First-principles data

Cd4ZnTe5 (Imm2)
functional: Stillinger-Weber (force field)
lowest optical phonon at the zone centre (negative if imaginary): 44.27 cm⁻¹

tetragonal Sc₄IrGa₃ (P4/mmm)
functional: r2SCAN
nearest neighbours (Sc–Ir): 2.80 Å
nearest neighbours (Sc–Ga): 2.88 Å

tetragonal Mn₅Ga₂Si (I4/mmm)
functional: r2SCAN
log moment slope with log volume: 1.12
hydrostatic bulk modulus: 126 GPa

tetragonal K₂AlInTe₄ (I4̄2m)
functional: WC
lowest optical phonon at the zone centre (negative if imaginary): 52.38 cm⁻¹

hexagonal EuNiAl₉ (P6₃/mmc)
functional: r2SCAN
states at the Fermi level per eV per atom of its element (Eu 5d): 0.40
states at the Fermi level per eV per atom of its element (Eu 4f): 0.30
states at the Fermi level per eV per atom of its element (Ni 3d): 0.24
states at the Fermi level per eV per atom of its element (Al 3p): 0.19

rhombohedral Fe₃Sb₄O₆F₆ (R3m)
functional: r²SCAN+U
electrons per atom (filled shells, Fe 3d): 6.1
band centre from the valence band top (filled shells, Fe 3d): -3.34 eV
electrons per atom (filled shells, Sb 5s): 1.5
band centre from the valence band top (filled shells, Sb 5s): -7.64 eV
electrons per atom (filled shells, Sb 5p): 1.5
band centre from the valence band top (filled shells, Sb 5p): -5.14 eV

cubic Cr₃Ge (Pm3̄n)
functional: PBEsol
formation energy: -0.17 eV/atom

PtSSe/MoₓW₁₋ₓTe₂ (x = 0.25) van der Waals heterostructure
functional: HSE06 with r²SCAN's spin-orbit shift
calculated lower sheet's gap: 1.22 eV
calculated upper sheet's gap: 2.11 eV

CsZrPS5 (P-1)
functional: r²SCAN+rVV10
bulk over shear modulus: 1.80
longitudinal sound speed: 2.71 km/s
transverse sound speed: 1.53 km/s
mean sound speed: 1.71 km/s
Debye temperature: 168 K
minimum lattice thermal conductivity: 0.35 W/(m K)

ilmenite-type ZnSnO₃, Al dopant on a Sn site
functional: r²SCAN with HSE06 band edges
remark: further charges may be stable
transition level above valence band (0/-1): 1.22 eV
transition level below conduction band (0/-1): 2.13 eV

orthorhombic NiMn₂O₄ (Imma)
functional: r²SCAN+U
net magnetic moment: 0.86 μB/atom
lab value: NiMn2O4 (phase not stated): saturation moment per atom 0.05 μB (4.2 K, cation distribution parameter y = 0.74)

Sr2Sb2Se5 (Ima2)
functional: r²SCAN+rVV10
field gradient Vzz (Sr): -4.20 ×10²¹ V/m²
field gradient's asymmetry (Sr): 0.48
quadrupole coupling size (Sr): 31.0 MHz
highest NQR line (Sr): 5.06 MHz

orthorhombic Ca₂GeN (Cmcm)
functional: r2SCAN
formation energy: -0.78 eV/atom

Ta3WSe8 (Cm)
functional: r²SCAN+rVV10
states at Fermi level with spin-orbit coupling: 0.19 per eV per atom

hexagonal Ca₆AlN₅ (P6₃/mcm), hole-type charge carriers
functional: r²SCAN + spin-orbit coupling
remark: The undoped crystal's own electrons and holes change the coefficient by 10 μV/K or more up to 10¹⁹ per cm³ at 900 K, and the second set's often at heavier doping and lower temperature too. Those values, of which some even have their sign reversed, hang on the gap, and on giving electrons and holes the same relaxation time. r2SCAN usually makes a gap too narrow
Seebeck coefficient at 600 K (doping 1e+18 per cm³): 740 μV/K
Seebeck coefficient at 600 K (doping 1e+19 per cm³): 546 μV/K
Seebeck coefficient at 600 K (doping 1e+20 per cm³): 348 μV/K
Seebeck coefficient at 600 K (doping 1e+21 per cm³): 160 μV/K

hexagonal Sc₂MnSi₃ (P6₃/mmc)
functional: r2SCAN
wavelength (dip in reflectance): 700 nm
reflectance (dip in reflectance): 44 %

rhombohedral ZrNb₄VN₆ (R3)
functional: PBEsol
lowest optical phonon at the zone centre (negative if imaginary): 173.9 cm⁻¹
resistivity from phonons at 300 K (in the basal plane): 41.95 μΩ cm
resistivity from phonons at 300 K (along c): 23.63 μΩ cm
electron-phonon coupling constant λ: 0.284
electrons' mean free path at 300 K: 6.604 nm

hexagonal HoHg₂ (P6/mmm)
functional: r2SCAN
interband ε2 (0.5 eV): 18
interband ε2 (0.75 eV): 17
interband ε2 (1 eV): 19
interband ε2 (1.25 eV): 25
interband ε2 (1.5 eV): 21
interband ε2 (2 eV): 17

monoclinic CaZn(SO₄)₂ (C2/m)
functional: r²SCAN+U ΔSCF, scaled to measurement
estimated energy of Ce³⁺'s lowest 4f-5d absorption: 3.99 eV

hexagonal Ba₃MgSb₂O₉ (P6₃/mmc), hole-type charge carriers
functional: r²SCAN + spin-orbit coupling
highest power factor over relaxation time (300 K): 11 ×10¹⁰ W/(m K² s)
highest power factor over relaxation time (600 K): 21 ×10¹⁰ W/(m K² s)
highest power factor over relaxation time (900 K): 27 ×10¹⁰ W/(m K² s)

TiNiSn (Pnma)
functional: r2SCAN
interband ε2 (0.5 eV): 46
interband ε2 (0.75 eV): 37
interband ε2 (1 eV): 28
interband ε2 (1.25 eV): 26
interband ε2 (1.5 eV): 24
interband ε2 (2 eV): 17

CaRu2O5 (P42/mnm)
functional: r2SCAN
largest atomic moment: 0.98 μB
magnetisation: 0.00 T
lead of parallel spins over the best other order: -101 meV per magnetic atom

cubic V₆NiSn (Pm3̄)
functional: r2SCAN
formation energy: -0.06 eV/atom

orthorhombic Ti₁₂In₃Sn (Pmmm)
functional: r2SCAN
field gradient Vzz (Sn): -0.16 ×10²¹ V/m²
field gradient's asymmetry (Sn): 0.83